Computed values

| Crystal | Symmetry | Case | Theory | Result |
|---|---|---|---|---|
| VZn2Al | C2/m | - | PBEsol+DMFT | Sommerfeld coefficient 4.464 mJ/(mol K²) |
| CaTl3 | Pm-3m, no. 221 | - | DFT-r2SCAN | hull distance 0.0 meV per atom; E_coh 2.37 eV per atom; electronic density of states at the Fermi level N(EF) 0.48 per eV per atom; band value of the electronic specific heat coefficient 4.52 mJ/(mol K²); density ρ 9.66 g cm⁻³; ΔEf with SOC -0.332 eV per atom |
| Sc6Pd7Al16 | Fm-3m | - | DFT-r2SCAN | heat capacity Cp at 300 K 679 J/(mol K); heat capacity per unit mass at 300 K 0.470 kJ/(kg K); electronic part of the specific heat 12 J/(mol K) |
| ZrPdCuZn | F-43m | - | DFT-r2SCAN | hull distance 65 meV per atom; E_coh 4.21 eV per atom; electronic density of states at the Fermi level N(EF) 0.70 per eV per atom; band value of the electronic specific heat coefficient 6.56 mJ/(mol K²); density ρ 8.69 g cm⁻³ |
| Pa3B2C4 | Immm | - | DFT-r2SCAN | hull distance 0.0 meV per atom; E_coh 7.52 eV per atom; electronic density of states at the Fermi level N(EF) 0.41 per eV per atom; band value of the electronic specific heat coefficient 8.73 mJ/(mol K²); density ρ 10.94 g cm⁻³; ΔEf with SOC -0.661 eV per atom |
| Cs3PbBi2 | Ibam, no. 72 | - | r2SCAN+rVV10 | hull distance 84 meV per atom; E_coh 2.20 eV per atom; electronic density of states at the Fermi level N(EF) 0.51 per eV per atom; band value of the electronic specific heat coefficient 7.20 mJ/(mol K²); density ρ 5.65 g cm⁻³; ΔEf with SOC -0.460 eV per atom |
| MgHf2Co2 | P4/mbm, no. 127 | - | DFT-r2SCAN | hull distance 172 meV per atom; E_coh 4.94 eV per atom; electronic density of states at the Fermi level N(EF) 0.86 per eV per atom; band value of the electronic specific heat coefficient 10.10 mJ/(mol K²); density ρ 9.95 g cm⁻³; ΔEf with SOC -0.167 eV per atom |
| MnGaSn2S5 | Cmc21, no. 36 | - | r2SCAN+rVV10 | hull distance 59 meV per atom; E_coh 3.88 eV per atom; electronic density of states at the Fermi level N(EF) 0.06 per eV per atom; band value of the electronic specific heat coefficient 1.26 mJ/(mol K²); density ρ 4.43 g cm⁻³; ΔEf with SOC -0.676 eV per atom |
| CaMgCo4 | F-43m | - | PBEsol+DMFT | Sommerfeld coefficient 124.50 mJ/(mol K²) |
| La2Pd2PBiO2 | P4mm | at 5 GPa | PBEsol+DMFT | Sommerfeld coefficient 7.616 mJ/(mol K²) |
| Y2Co(SO4)2(TeO3)2 | P-1, no. 2 | - | r2SCAN+U | vibrational entropy S_vib at T = 50 K 34 J/(mol K); vibrational entropy S_vib at T = 100 K 118 J/(mol K); vibrational entropy S_vib at T = 200 K 279 J/(mol K); vibrational entropy S_vib at T = 298 K 414 J/(mol K); vibrational entropy S_vib at T = 600 K 708 J/(mol K); vibrational entropy S_vib at T = 1000 K 956 J/(mol K) |
| Sc3CoSb2 | Pnma, no. 62 | - | DFT-r2SCAN | hull distance 55 meV per atom; E_coh 4.46 eV per atom; electronic density of states at the Fermi level N(EF) 0.45 per eV per atom; band value of the electronic specific heat coefficient 6.36 mJ/(mol K²); density ρ 5.69 g cm⁻³; ΔEf with SOC -0.804 eV per atom |